Simulation summary

Compound & Symmetry & Theory & Remark & Result \\
\hline
Mg2CdZn2Se5 & R3m, #160 & r2SCAN+D3(BJ)-ATM & - & unit-cell volume (hexagonal axes) 749.8 Å³; number of formula units Z 3 \\
Cu2AlInW4O16 & C2 & DFT-r2SCAN & - & unit-cell volume (48 atoms) 530.7 Å³ \\
BP & Fmm2, #42 & DFT (LDA) & - & unit-cell volume 127.2 Å³; number of formula units Z 4 \\
LiCuO & I4/mmm & DFT-r2SCAN & - & unit-cell volume 269.3 Å³; number of formula units Z 8 \\
TiPt8 & I4/mmm, #139 & DFT-PBE & - & unit-cell volume (Z = 2) 278.6 Å³; volume per atom 15.48 Å³ \\
Mn2Fe2PbO8 & P2_1/c, #14 & PBE+U & - & unit-cell volume 322.9 Å³; number of formula units Z 2 \\
BaLu2ZnO5 & Pnma & DFT-r2SCAN & - & unit-cell volume 477.4 Å³; number of atoms in the cell 36 \\
WNiPd3 & Cm & DFT-PBEsol & - & unit-cell volume (Z = 2) 137.9 Å³; volume per atom 13.79 Å³ \\
NaSnIBr2 & P4/mmm, #123 & DFT-PBE & - & unit-cell volume (Z = 1) 210.9 Å³; volume per atom 42.19 Å³ \\
Pd8Si2Bi & C2/m & DFT-r2SCAN & - & unit-cell volume (Z = 2) 345.1 Å³ \\
BaZnBiAs & I4/mmm, #139 & r2SCAN+rVV10 & - & unit-cell volume (Z = 4) 449.4 Å³ \\
AuAlS2 & P4_2/m, #84 & WC & doubtful: it relaxed to a cell whose proportions differ from the given one's by over 8% & unit-cell volume 189.1 Å³; number of atoms in the cell 8; volume per atom 23.63 Å³ \\